Simulation summary

With r²SCAN, we obtain for MgNiGa5 (P4/mmm) a bulk modulus of 80 GPa. With r²SCAN+U, we obtain for CeMnInCl6 (P4_2nm) a magnetic moment per atom of 0.67 μ_B/atom. Calculations on Fe5Pt6Pd (Cmmm) (ferromagnetic order) with PBEsol yield an average volume per atom of 13.7 A^3/atom. Calculations on NbTcSi (P-62m) with r²SCAN yield a density of electronic states at εF of 0.79 per eV per atom.